Crystal	Space group	Method	Magnitude of m_s(Ti) with SOC [μ_B]	Magnitude of m_s(V) with SOC [μ_B]	net spin magnetisation including spin-orbit coupling [μB per formula unit]
Na3Ti2VTe6	C2/m	r²SCAN+rVV10	0.69	2.45	4.03